- C4H4BrN2NaO3 in C2/c, C vacancy, site 8f at 0.21 0.05 0.67: r2SCAN+rVV10 with HSE06 band edges structural relaxation energy after a defect of charge +2 captures an electron 2.65 eV, full width at half maximum of the emission band at 300 K for electron capture at charge +2 1.13 eV
- Fe13Ge3 in Pm-3m, cubic, +0.75% uniaxial strain parallel to [110]: HSEsol calculated E_g 0.0 eV